PBE+D3 gives ordered Sn$_{0.25}$Ge$_{0.25}$Si$_{0.5}$O$_2$ [Cmmm] an energy relative to the Immm order of -3.329 meV/atom.